crystal; symmetry; system; functional; remark; result
orthorhombic LaYO3; Pnma; -; r2SCAN; -; "pressure coefficient dω/dp of the highest optical phonon 5.0 cm-1/GPa; mode gamma of the highest-energy phonon 1.16; γ_min for phonon modes with ω ≥ 50 cm-1 -1.0; K 143 GPa"
cubic ZnO2; -; -3% (001) biaxial strain; PBEsol; -; "minimum optical phonon frequency ω_min at the Γ point (imaginary modes negative) 112.3 1/cm; mean clamped-ion dielectric constant 4.225; isotropically averaged refractive index n(λ → ∞) 2.055"
non-crystalline Zn0.35In0.33Ga0.32O1.32; -; -; r2SCAN+rVV10; "a learned potential made the glass; this method failed its lab check; its conductivities tend to be low"; "k_AF (T = 100 K) 0.450 W/(m·K); k_AF (T = 150 K) 0.578 W/(m·K); k_AF (T = 200 K) 0.664 W/(m·K); k_AF (T = 250 K) 0.722 W/(m·K); k_AF (T = 400 K) 0.810 W/(m·K); k_AF (T = 500 K) 0.836 W/(m·K)"
Mg14MnVO16; P4/mmm; -; r2SCAN+U; -; bulk modulus 167 GPa